First-principles data

| compound | symmetry | case | functional | lowest optical phonon at the zone centre (negative if imaginary) [cm⁻¹] |
|---|---|---|---|---|
| TaMo5 | Cmmm, orthorhombic | - | HSE06 | 163.6 |
| Ca2LaSc | P4mm | - | HSE06 | 86.53 |
| Y3Au2Ga | P4/mmm, tetragonal | - | r2SCAN | 45.68 |
| MgSO4 | I-4, tetragonal | - | BLYP | 88.72 |
| Al5N4As | I-4m2, tetragonal | - | HSE06 | 104.1 |
| SnTe | R-3m, rhombohedral | cell parameters taken from PtTe | rVV10 | 117.3 |
| W2ZnS4 | Fd-3m, cubic | - | HSE06 | -413.3 |
| InAlSb2 | P-4m2, tetragonal | ε_biax = +0.8% in the (001) plane | PBEsol | 38.49 |